With PET-OMat-S (machine-learned potential), we obtain for RuCo2Ni2Si10 (R3m) a cell volume (hexagonal axes) of 605.1 Å³ and a number of formula units Z of 3.
With vdW-DF-C09, we obtain for Sc₃Sn (Pm-3m, cubic) a cell volume of 88.50 Å³ and a number of formula units Z of 1.
With GGA-PBEsol, we obtain for AuCdCu₂Sc₄ (R-3m, rhombohedral) a cell volume (hexagonal axes) of 440.8 Å³ and a number of formula units Z of 3.
Calculations on GeNi₂Sb (P-6m2, hexagonal) with r2SCAN+rVV10 yield a cell volume (4 atoms) of 61.12 Å³ and a volume per atom of 15.28 Å³.
Calculations on As₂BaBeSr (Cmc2₁, orthorhombic) with GGA-PBEsol yield a cell volume (Z = 4) of 555.4 Å³.
Calculations on Au6GaAlF12 (R-3m) with GGA-PBEsol yield a cell volume (hexagonal axes) of 835.1 Å³, a number of formula units Z of 3 and a volume per atom of 13.92 Å³.
With GGA-PBEsol, we obtain for Mn₂Nb₃Pd (P4/mmm, tetragonal) a cell volume (Z = 1) of 87.93 Å³.
Calculations on Mo3B4 (Immm) with r2SCAN meta-GGA yield a cell volume (14 atoms) of 134.4 Å³ and a volume per atom of 9.602 Å³.
With DFT-LDA, we obtain for cyclohexasulfur (sulphur) a cell volume (hexagonal axes) of 366.2 Å³, a number of atoms in the cell of 18 and a volume per atom of 20.34 Å³.
Calculations on Co₅IrMoW (Amm2, orthorhombic) with GGA-PBEsol yield a cell volume (Z = 2) of 187.8 Å³.
With r2SCAN meta-GGA, we obtain for Sc₃Sn₄ (Cmcm, orthorhombic) a cell volume (28 atoms) of 678.2 Å³.
Calculations on AlBaGaO₄ (C2, monoclinic) with r2SCAN meta-GGA yield a cell volume (28 atoms) of 430.1 Å³.
With SevenNet-l3i5 (machine-learned potential), we obtain for AgAlPtRu₂ (I4mm, tetragonal) a cell volume of 150.6 Å³, a number of formula units Z of 2 and a volume per atom of 15.06 Å³.
With GGA-PBE, we obtain for C₄MoZr₃ (C2/m, monoclinic) a cell volume (Z = 2) of 196.6 Å³.
Calculations on LiInGe3 (I-4) with r2SCAN+rVV10 yield a cell volume (Z = 4) of 433.2 Å³.
Calculations on N₂NbV (Pmma, orthorhombic) with MACE-MPA-0 (machine-learned potential) yield a cell volume (Z = 2) of 78.09 Å³ and a volume per atom of 9.761 Å³.